Computed values

## high-temperature BaSiO3
DFT-r2SCAN results
volume of the conventional unit cell: 321.6 Å³
number of formula units Z: 4

## La3Y3Zn3AlTl2 (space group Imm2)
DFT-PBEsol results
unit cell volume (24 atoms): 613.2 Å³
volume per atom: 25.55 Å³

## face-centered cubic Sn
MACE-MPA-0 (machine-learned potential) results
unit cell volume: 109.9 Å³
number of atoms in the cell: 4

## ZnInSbTe (space group R-3m)
r2SCAN+rVV10 results
volume of the unit cell (hexagonal axes, Z = 6): 764.4 Å³
volume per atom: 31.85 Å³

## ordered Hg0.5Zn0.5Se0.625S0.375 (space group P1)
DFT-r2SCAN results
cell volume V (16 atoms): 393.3 Å³

## PdGa2Se4 (space group C2/m)
r2SCAN+rVV10 results
unit cell volume (Z = 2): 338.4 Å³

## zinc-blende BeTe
DFT-PBEsol results
unit cell volume (8 atoms): 176.7 Å³

## Ca3MgN (space group P63/mmc)
r2SCAN+rVV10 results
unit cell volume: 273.1 Å³
number of atoms in the cell: 10
volume per atom: 27.31 Å³